DFT results

We ran r2SCAN on Ba3CaOs2O9 (P-3m1) and found that its max. atomic-sphere spin moment ms is 1.14 μ_B.

When hexagonal Hf6FeP2 (P-62m, no. 189) is calculated with r2SCAN, the max. atomic-sphere spin moment ms is 1.33 μ_B.

When monoclinic CeYbSi2O7 (C2, no. 5) is calculated with r2SCAN+U, the max. atomic-sphere spin moment ms is 0.76 μ_B.

When triclinic AgMnPO4 (P-1, no. 2) is calculated with r2SCAN+U, the max. atomic-sphere spin moment ms is 4.19 μ_B.

When monoclinic HfTi3Nb2 (C2/m, no. 12) is calculated with r2SCAN, the max. atomic-sphere spin moment ms is 0.81 μ_B.

We ran r2SCAN on orthorhombic LiHgZn2F8 (Cmmm, no. 65) and found that its max. atomic-sphere spin moment ms is 0.28 μ_B.

We ran r2SCAN+U on monoclinic BaVAs2O8 (P21/c, no. 14) and found that its max. atomic-sphere spin moment ms is 0.70 μ_B and its relative energy of the lowest-lying non-altermagnetic spin structure (lowest altermagnet taken as zero) is 0.0 meV per magnetic atom.

We ran r2SCAN+rVV10 on monoclinic Pd2N2F3 (C2/m, no. 12) and found that its max. atomic-sphere spin moment ms is 0.34 μ_B.

When hexagonal CeZnGa (P63/mmc, no. 194) is calculated with r2SCAN, the max. atomic-sphere spin moment ms is 1.04 μ_B.

When monoclinic KRe7O17(PO4)2 (Cm, no. 8) is calculated with r2SCAN, the max. atomic-sphere spin moment ms is 0.19 μ_B.

When tetragonal Mn5Si (P4/mmm, no. 123) is calculated with r2SCAN, the max. atomic-sphere spin moment ms is 3.71 μ_B.

We ran r2SCAN on MnGe2 (C2/m) and found that its max. atomic-sphere spin moment ms is 2.95 μ_B.